{"compound": "MgCdSc4O2", "space_group": "R-3m", "system": "1 + 1 superlattice", "method": "PBEsol", "cell volume per atom [Å3/atom]": 16.5}